First-principles data

crystal & symmetry & functional & remark & maximum zone-center phonon frequency (no LO-TO splitting) [1/cm] \\
\hline
NiRb$_{2}$Br$_{5}$ & #107 & PET-OMat-S (machine-learned potential) & without LO-TO splitting & 266 \\
C2Br4S2 & P21/c & HSE06+D3(BJ) & without LO-TO splitting & 854 \\